Simulation summary

K2AuCuSe2 (C2/m) by r²SCAN => unit-cell volume (Z = 2) 374.9 Å³